Simulation summary

| Crystal | Symmetry | Theory | Result |
|---|---|---|---|
| VZnAl$_2$ | P4/mmm, no. 123 | r²SCAN | real permittivity ε′ at 633 nm 3.2; imaginary part of the dielectric constant at a wavelength of 633 nm 21 |
| HfZrSb | I4/mmm, no. 139 | r²SCAN | average partial charge on hafnium by Bader partitioning 1.12 e; average partial charge on zirconium by Bader partitioning 0.71 e; average partial charge on antimony by Bader partitioning -1.84 e |